Computed values

PET-OMat-S+D3(BJ) (machine-learned potential) predicts that WMo2S4Te2 in Cm has a cell volume of 355.2 Å³ and a number of atoms in the cell of 18.